Computed values

[r²SCAN] B2Fe5MoTi2 (P4/mbm, #127): bulk modulus B = 273 GPa
[r²SCAN] GaSi3V12 (Pmmm, #47): bulk modulus B = 199 GPa
[MACE-MPA-0 (machine-learned potential)] AgCd2GaO4 (I-42m, #121): bulk modulus B = 87 GPa
[r²SCAN] TiW7 (Im-3m, #229): bulk modulus B = 295 GPa